DFT results

DFT (r2SCAN) run on YIrC2 in P4/nmm finished: mass density = 9.71 g/cc, signed distance to the hull of all other phases (positive above) = 271 meV atom⁻¹, energy of cohesion = 6.83 eV atom⁻¹, N(E_F) = 0.13 per eV per atom
DFT (r2SCAN) run on Mn3FeSe5 in I-4m2 finished: mass density = 5.27 g/cc, signed distance to the hull of all other phases (positive above) = 73 meV atom⁻¹, energy of cohesion = 3.68 eV atom⁻¹, N(E_F) = 0.25 per eV per atom
r2SCAN+U+rVV10 run on γ-cobalt orthosilicate finished: mass density = 5.19 g/cc, signed distance to the hull of all other phases (positive above) = 12 meV atom⁻¹; vs measured: density = 5.174 g/cm³ (spinel, from X-ray cell)
r2SCAN+rVV10 run on Sr2MgHg3Bi4 in P3m1 finished: mass density = 8.45 g/cc, signed distance to the hull of all other phases (positive above) = 88 meV atom⁻¹, energy of cohesion = 2.24 eV atom⁻¹, N(E_F) = 0.09 per eV per atom
DFT (r2SCAN) run on CrB-type scandium monosilicide in Cmcm finished: mass density = 3.35 g/cc, energy of cohesion = 5.22 eV atom⁻¹, N(E_F) = 0.49 per eV per atom; vs measured: density = 3.36 g/cm³ (CrB type)
r2SCAN+U run on Sr2NiIrO6 in R-3 finished: mass density = 7.12 g/cc
DFT (r2SCAN) run on TaGa4 in Im-3m finished: mass density = 7.03 g/cc, signed distance to the hull of all other phases (positive above) = 197 meV atom⁻¹, energy of cohesion = 3.83 eV atom⁻¹, N(E_F) = 0.69 per eV per atom
DFT (r2SCAN) run on LiFe6Sn2Ge4 in P6/mmm finished: mass density = 7.49 g/cc, signed distance to the hull of all other phases (positive above) = 56 meV atom⁻¹, energy of cohesion = 4.01 eV atom⁻¹, N(E_F) = 0.43 per eV per atom
r2SCAN+D4 run on β-tetraphosphorus pentasulfide finished: mass density = 2.26 g/cc, signed distance to the hull of all other phases (positive above) = 19 meV atom⁻¹; vs measured: density = 2.26 g/cm³ (β, single crystal, X-ray density, X-ray diffraction)
DFT (PBE) run on ZrNi4Be8 in I4/mmm finished: mass density = 5.16 g/cc, signed distance to the hull of all other phases (positive above) = 65 meV atom⁻¹, energy of cohesion = 4.56 eV atom⁻¹, N(E_F) = 0.60 per eV per atom
DFT (r2SCAN) run on Mg2Au2Ga in P-3m1 finished: mass density = 8.90 g/cc, signed distance to the hull of all other phases (positive above) = 34 meV atom⁻¹, energy of cohesion = 3.10 eV atom⁻¹, N(E_F) = 0.22 per eV per atom
DFT (r2SCAN) run on CuZnMnO4 in Imma finished: mass density = 5.75 g/cc, energy of cohesion = 4.42 eV atom⁻¹